Crystal; Symmetry; Theory; Result
RhPdAs; P4/nmm; DFT (PBEsol); unit-cell volume (Z = 2) 91.06 Å³
K4Ge(P2S6)2; C2/c; DFT (PBEsol); "volume of the conventional unit cell 2153 Å³; number of formula units Z 4"